At the PBEsol level, Cu4IrTi [F-43m] (-1.2% (001) biaxial strain) shows a N(E) within ~0.2 eV of EF of 0.772 states/eV per atom, an E_strained − E_unstrained of 3.914 meV atom⁻¹ and an avg. in-plane stress (+ = tension) of -4.382 GPa.
According to r2SCAN+rVV10, BiInSeS2 [P21/m] has an electron effective mass at 12° from [101] of 0.17 m0, an effective electron mass in the b direction of 0.55 m0 and a conduction-band effective mass along the [10−1] axis of 0.60 m0.
According to r²SCAN, V_Th× in PdPmTh2 [Cmcm] (Th-rich) has a defect formation energy of 2.30 eV.
At the r2SCAN+D3(BJ) level, S4SeSn4Te3 [P3m1] (+1% (0001) biaxial strain) shows a N(E) within ~0.4 eV of EF of 0.220 states/eV per atom, an E_strained − E_unstrained of 1.707 meV atom⁻¹ and an avg. in-plane stress (+ = tension) of 1.049 GPa.
At the r²SCAN level, MgNb2O4 [Pbcm] shows a c-axis hole effective mass of 0.68 m0, a hole eff. mass (a direction) of 0.69 m0 and a m*h,b of 0.94 m0.
According to r²SCAN, BiMg6Sn5 [Immm] has an imaginary part of the interband dielectric function at 3 eV of 14 and an imaginary part of the interband dielectric function at 5 eV of 2.7.
At the r²SCAN level, KSbB2O6 [Cc] shows a strongest IR peak position of 1358 cm⁻¹, an integrated IR intensity (strongest peak) of 2125 km/mol, a total IR intensity of 8355 km/mol and a maximum polar-mode LO frequency ωLO of 1499 cm⁻¹.
At the r²SCAN level, chenite CuH6O14Pb4S2 shows a second-order elastic constant C44 of 19.4 GPa, a second-order elastic constant C55 of 19.1 GPa, a second-order elastic constant C66 of 15.3 GPa, a second-order elastic constant C14 of -5.5 GPa, a second-order elastic constant C15 of -1.6 GPa and a second-order elastic constant C16 of 6.4 GPa.
According to r²SCAN, La2O10RbTaTi2 [P4mm] has an energy offset between the first and second valence bands of 0.00 eV.
According to r²SCAN, Fe2RuSi [P4mm] has a first-neighbor distance r(Fe–Si) of 2.45 Å, a dNN(Fe–Fe) of 2.46 Å and a first-neighbor distance r(Ru–Si) of 2.48 Å.
At the r2SCAN with spin–orbit coupling level, electrons in the conduction band of C2H3CuN4 [P21/c] shows an absolute Seebeck coefficient S(T = 900 K) at doping level N = 1e+18 cm⁻³ of -723 μV/K, an absolute Seebeck coefficient S(T = 900 K) at doping level N = 1e+19 cm⁻³ of -525 μV/K, an absolute Seebeck coefficient S(T = 900 K) at doping level N = 1e+20 cm⁻³ of -327 μV/K and an absolute Seebeck coefficient S(T = 900 K) at doping level N = 1e+21 cm⁻³ of -135 μV/K.
According to PBEsol, Ni8Ti3Zr5 [I4/mmm] has a volume of 14.8 Å3/atom.